Computed values

## Cs2CdO2 (space group #12)
r²SCAN+rVV10 results
remark: without LO-TO splitting
highest optical phonon frequency at Γ: 553 1/cm

## Mg2Zn2S3Se (space group P3m1)
DFT-r2SCAN results
remark: without LO-TO splitting
highest optical phonon frequency at Γ: 390 1/cm

## FrNa2TaO4 (space group I-42m)
DFT-HSE06 results
remark: without LO-TO splitting
highest optical phonon frequency at Γ: 846 1/cm

## InCrO4F (space group #12)
DFT-r2SCAN results
remark: has imaginary modes; without LO-TO splitting
highest optical phonon frequency at Γ: 991 1/cm

## AlPO4 (space group #4)
DFT-r2SCAN results
remark: without LO-TO splitting
highest optical phonon frequency at Γ: 1263 1/cm

## ZrRhPt (space group #194)
HSE12s results
remark: without LO-TO splitting
highest optical phonon frequency at Γ: 190 1/cm

## Ga2TeSe (space group C2/m)
PET-OMAD-S+D3(BJ) (machine-learned potential) results
remark: without LO-TO splitting
highest optical phonon frequency at Γ: 297 1/cm

## Y2CuZnAs2O2 (space group #115)
DFT-r2SCAN results
remark: without LO-TO splitting
highest optical phonon frequency at Γ: 535 1/cm

## Al5P2As3 (space group #44)
GFN1-xTB (tight binding) results
remark: without LO-TO splitting
highest optical phonon frequency at Γ: 421 1/cm

## NiAsO3 (space group P1)
r²SCAN+U results
remark: without LO-TO splitting
highest optical phonon frequency at Γ: 863 1/cm

## Ag3Bi (space group #59), on the lattice of Ag3Sb
DFT-HSE06 results
remark: without LO-TO splitting
highest optical phonon frequency at Γ: 140 1/cm

## MgPo (space group #216)
DFT-HSE06 results
remark: without LO-TO splitting
highest optical phonon frequency at Γ: 220 1/cm

## Rh4Sn3Pb5 (space group #215), -1.2% uniaxial strain along [110]
DFT-PBEsol results
remark: without LO-TO splitting
highest optical phonon frequency at Γ: 160 1/cm

## SrMgZn3 (space group I-4m2)
PET-MAD-S 1.6 (machine-learned potential) results
remark: without LO-TO splitting
highest optical phonon frequency at Γ: 237 1/cm

## MgHgSn2As3P (space group #1), +1.5% biaxial strain in the (001) plane
DFT-PBEsol results
remark: without LO-TO splitting
highest optical phonon frequency at Γ: 332 1/cm

## Cd3ZnTe4 (space group #121)
r²SCAN+rVV10 results
remark: without LO-TO splitting
highest optical phonon frequency at Γ: 175 1/cm

## Au2BrI (space group #113), +0.5% uniaxial strain along [110]
r²SCAN+D3(BJ) results
remark: without LO-TO splitting
highest optical phonon frequency at Γ: 228 1/cm

## Ga3AlP2Sb2 (space group #160)
PET-OMat-S (machine-learned potential) results
remark: without LO-TO splitting
highest optical phonon frequency at Γ: 410 1/cm

## FeCoNi3 (space group R3m)
DFT-r2SCAN results
remark: without LO-TO splitting
highest optical phonon frequency at Γ: 295 1/cm

## K2ScBO4 (space group #82)
DFT-PBEsol results
remark: without LO-TO splitting
highest optical phonon frequency at Γ: 892 1/cm

## WV2C (space group #63)
PET-OMat-S (machine-learned potential) results
remark: without LO-TO splitting
highest optical phonon frequency at Γ: 544 1/cm

## SnCSi (space group #44), -1.2% biaxial strain in the (001) plane
DFT-PBEsol results
remark: without LO-TO splitting
highest optical phonon frequency at Γ: 614 1/cm

## ZrIrZnIn (space group #216), -1% uniaxial strain along [110]
DFT-r2SCAN results
remark: doubtful: differences from other cells or methods may come from unequal k-meshes, smearings or other settings; without LO-TO splitting
highest optical phonon frequency at Γ: 197 1/cm

## In2AlGaSe6 (space group #1), at 2 GPa
DFT-PBEsol results
remark: without LO-TO splitting
highest optical phonon frequency at Γ: 404 1/cm

## Pt7Sn (space group #225)
PET-OMat-S (machine-learned potential) results
remark: without LO-TO splitting
highest optical phonon frequency at Γ: 180 1/cm

## BaTaBiO6 (space group #149)
PET-MAD-S 1.6+D3(BJ) (machine-learned potential) results
remark: without LO-TO splitting
highest optical phonon frequency at Γ: 715 1/cm

## ZrTaSnS6 (space group P3m1), at 2 GPa
rVV10 results
remark: without LO-TO splitting
highest optical phonon frequency at Γ: 359 1/cm

## Sr4NiPtCu2P4 (space group Imm2)
DFT-PBEsol results
remark: without LO-TO splitting
highest optical phonon frequency at Γ: 337 1/cm

## high-temperature Ru2Ge3, at 3 GPa
DFT-HSE06 results
remark: without LO-TO splitting
highest optical phonon frequency at Γ: 345 1/cm

## AgInSn2 (space group #123), +2.25% shear strain between [100] and [001]
DFT-PBEsol results
remark: without LO-TO splitting
highest optical phonon frequency at Γ: 113 1/cm

## Nb3Mo5 (space group P-4m2)
PET-OMAD-S (machine-learned potential) results
remark: without LO-TO splitting
highest optical phonon frequency at Γ: 255 1/cm

## Ni2In (space group #227)
DFT-HSE06 results
remark: without LO-TO splitting
highest optical phonon frequency at Γ: 328 1/cm